Simulation summary

* Ti2Bi (space group I4/mmm): r2SCAN meta-GGA min. magnon speed 6.8 km s⁻¹